First-principles data

The (010) facet of SnBiSe3 (P21/m, #11) (6.0 Å film) was studied in DFT (PBEsol), where its density of states within about 0.2 eV of the Fermi energy equals 0.332 states/eV per atom.

ReB3 (R-3m, #166) (+3% biaxial strain in the (0001) plane) was studied in DFT (PBEsol), where its density of states within about 0.2 eV of the Fermi energy equals 0.361 states/eV per atom, its strain-induced change in total energy equals 24.06 meV atom⁻¹ and its mean biaxial stress (tension positive) equals 13.67 GPa.

Within r2SCAN meta-GGA, RhIr2Te6 (C2/m, #12) is found to have a density of states within about 0.2 eV of the Fermi energy of 0.234 states/eV per atom.

Within rev-vdW-DF2, In2AgAu3Sn3 (P3m1, #156) (remark: doubtful) is found to have a density of states within about 0.2 eV of the Fermi energy of 0.303 states/eV per atom.

MoIrSi (Imma, #74) was studied in rVV10, where its density of states within about 0.2 eV of the Fermi energy equals 0.550 states/eV per atom.

Within r2SCAN meta-GGA, romarchite (SnO) (-3% uniaxial strain along [110]) is found to have a density of states within about 0.2 eV of the Fermi energy of 0.042 states/eV per atom.

Within DFT (PBEsol), BaSrPt2Pb6 (Amm2, #38) (on the lattice of BaSrPt2Sn6) is found to have a density of states within about 0.2 eV of the Fermi energy of 0.368 states/eV per atom.

MgGdPd4In2 (R-3m, #166) was studied in r2SCAN meta-GGA, where its density of states within about 0.2 eV of the Fermi energy equals 0.366 states/eV per atom, its spin polarization near EF equals 4.68 % and its highest spin moment of any atom equals 6.823 Bohr magnetons.

Within DFT (PBEsol), the (001) facet of YCu4As2 (P42/mnm, #136) (9.7 Å film) is found to have a density of states within about 0.2 eV of the Fermi energy of 0.366 states/eV per atom.

Within DFT-LDA, Sc2TeS (R3m, #160) (remark: doubtful: the average over energy may be far from the value at the Fermi level itself, and can even change the other way) is found to have a density of states within about 0.2 eV of the Fermi energy of 0.202 states/eV per atom.

BaScCu2Si2 (P-3m1, #164) was studied in r2SCAN meta-GGA, where its density of states within about 0.2 eV of the Fermi energy equals 0.365 states/eV per atom, its isotropically averaged Drude plasma energy equals 3.245 eV, its unscreened plasma energy in the basal plane equals 3.582 eV, its intraband plasma frequency ωp (E ∥ c) equals 2.435 eV, its mean ρ0 × λ over crystal directions equals 24.79 10⁻¹⁶ Ω m² and its ρλ perpendicular to the c-axis equals 21.51 10⁻¹⁶ Ω m².

InGa3AsSb3 (Cm, #8) (at 3 GPa) was studied in vdW-DF-cx, where its density of states within about 0.2 eV of the Fermi energy equals 0.384 states/eV per atom.

Ni4AuAl3 (P4/mmm, #123) was studied in HISS, where its density of states within about 0.2 eV of the Fermi energy equals 0.315 states/eV per atom.

Within r2SCAN meta-GGA, IrGe (Pnma, #62) (+1.8% shear strain between [100] and [001]) is found to have a density of states within about 0.2 eV of the Fermi energy of 0.509 states/eV per atom, a strain-induced change in total energy of 1.448 meV atom⁻¹ and a τ of 1.542 GPa.

AgAuIn3 (P2/m, #10) was studied in DFT (PBEsol), where its density of states within about 0.2 eV of the Fermi energy equals 0.397 states/eV per atom.

Hf4BO3 (Pm-3m) (on the lattice of Hf4BN3) was studied in r2SCAN meta-GGA, where its density of states within about 0.2 eV of the Fermi energy equals 0.417 states/eV per atom.

Zr2RuCo3 (R-3m) was studied in WC, where its density of states within about 0.2 eV of the Fermi energy equals 1.170 states/eV per atom.

Within r2SCAN meta-GGA, Lu2ZrTaN4 (P2/m, #10) is found to have a density of states within about 0.2 eV of the Fermi energy of 0.280 states/eV per atom.

W2TiTa2C5 (R3m, #160) (on the lattice of Cr2TiTa2C5) was studied in rMS-RPBEl (remark: doubtful), where its density of states within about 0.2 eV of the Fermi energy equals 0.355 states/eV per atom.

LaPdZnGe2 (I-4m2, #119) was studied in WC, where its density of states within about 0.2 eV of the Fermi energy equals 0.248 states/eV per atom.

DyNiSi2 (Cmcm, #63) was studied in mBEEF (remark: not the ground state), where its density of states within about 0.2 eV of the Fermi energy equals 1.016 states/eV per atom, its spin polarization near EF equals -65.60 % and its highest spin moment of any atom equals 4.403 Bohr magnetons.

In2GaN2As (P3m1, #156) was studied in MS-B86bl, where its density of states within about 0.2 eV of the Fermi energy equals 0.089 states/eV per atom.

Within HSEsol, the (010) facet of Ca3YHf2As6 (C2/m, #12) (11.9 Å film) is found to have a density of states within about 0.2 eV of the Fermi energy of 0.276 states/eV per atom.

Within r2SCAN meta-GGA, Ru2CuAl6 (C2/m, #12) (+2.4% uniaxial strain along [100]) is found to have a density of states within about 0.2 eV of the Fermi energy of 0.196 states/eV per atom, a strain-induced change in total energy of 4.664 meV atom⁻¹ and a stress along the uniaxial loading direction (positive for tension) of 4.423 GPa.

Within v2-sregTM, TiMoMn4 (F-43m, #216) (+1.6% biaxial strain in the (001) plane) (remark: doubtful: the average over energy may be far from the value at the Fermi level itself, and can even change the other way) is found to have a density of states within about 0.2 eV of the Fermi energy of 1.510 states/eV per atom.

Within r2SCAN meta-GGA, In3Sn2 (P-3m1) is found to have a density of states within about 0.2 eV of the Fermi energy of 0.452 states/eV per atom.

Within AM05, Y2HfIn2 (Immm, #71) is found to have a density of states within about 0.2 eV of the Fermi energy of 1.124 states/eV per atom.

Within MS-PBEl, Zr2MgAl (Cmmm, #65) (on the lattice of Zr2ZnAl) is found to have a density of states within about 0.2 eV of the Fermi energy of 0.777 states/eV per atom.

LaScSi (P4/nmm, #129) was studied in rev-vdW-DF2, where its density of states within about 0.2 eV of the Fermi energy equals 1.527 states/eV per atom.

CuAu2In (P4/mmm, #123) was studied in vdW-DF-C09, where its density of states within about 0.2 eV of the Fermi energy equals 0.281 states/eV per atom and its Fermi velocity averaged over the Fermi surface equals 12.11 10⁵ m/s.

Ca3Y (P4/mmm) was studied in DFT (PBEsol), where its density of states within about 0.2 eV of the Fermi energy equals 1.843 states/eV per atom, its Fermi velocity averaged over the Fermi surface equals 1.652 10⁵ m/s and its total energy with respect to the P4/nmm structure equals 60.20 meV atom⁻¹.

CaPtAu2 (P4/mmm) was studied in r2SCAN+SOC, where its density of states within about 0.2 eV of the Fermi energy equals 0.158 states/eV per atom and its Fermi velocity averaged over the Fermi surface equals 8.195 10⁵ m/s.